[PBE] intermetallic Mn₃Co₂Ni [No. 164]: cell volume V (6 atoms) = 71.60 Å³
[PET-MAD-S 1.6 (machine-learned potential)] K2CaNI [P4/mmm]: cell volume V = 151.2 Å³, number of formula units Z = 1